Simulation summary

We ran r2SCAN meta-GGA on MgTiB4 (P6/mmm, No. 191) and found that its cell volume V is 54.30 Å³ and its number of formula units Z is 1.
When Cd3AsCl3 (Pm, No. 6) is calculated with GAM, the unit-cell volume (7 atoms) is 242.8 Å³ and the volume per atom is 34.68 Å³.